| Formula | Symmetry | Method | Single-crystal elastic constant C11 [GPa] | Single-crystal elastic constant C12 [GPa] | Single-crystal elastic constant C13 [GPa] | Single-crystal elastic constant C33 [GPa] | Single-crystal elastic constant C44 [GPa] |
|---|---|---|---|---|---|---|---|
| cadmium sulfide (CdS) | P63mc, No. 186 | r2SCAN+rVV10 | 86.1 | 55.3 | 47.2 | 95.1 | 13.7 |